When NiCu10Al3 (No. 156) (4 GPa) is calculated with DFT (PBEsol), the volume is 11.7 Å³ per atom.
We ran DFT (PBEsol) on Mg2Sc2Ir4B(101) surface (No. 139) (t_film = 9.4 Å) and found that its density of states within about 0.2 eV of the Fermi level is 0.408 states/eV per atom.
When Bi2O2Se (No. 139) is calculated with HISS (remark: without LO-TO splitting), the highest zone-center phonon frequency is 450 cm⁻¹.
When K3Ta2NbO9 (P-3m1) is calculated with MACE-MPA-0 (machine-learned potential), the lowest optical phonon at the zone centre (negative if imaginary) is -115.0 cm⁻¹.
We ran mBEEF on TaIrCu4 (No. 216) and found that its formation energy is -0.13 eV per atom.
When PrIn2Sn (P4/mmm) is calculated with r2SCAN meta-GGA, the density is 7.64 g/cm³, the energy above competing phases is -1 meV/atom and the states at Fermi level is 0.48 per eV per atom.
We ran DFT (PBEsol) on Ca2ZnO3 (No. 36) and found that its shear modulus (Hill average) is 31.74 GPa, its Young's modulus (Hill average) is 86.08 GPa, its Poisson's ratio (Hill average) is 0.356, its longitudinal speed of sound in a polycrystal is 6.191 km/s and its transverse speed of sound in a polycrystal is 2.928 km/s.
We ran r2SCAN meta-GGA on PdPtAgSn (No. 216) and found that its wavelength (dip in reflectance) is 430 nm and its reflectance (dip in reflectance) is 26 %.